DFT-PBEsol gives intermetallic Sc2InAl in P4/mmm, no. 123 a mean atomic volume of 20 Å3/atom.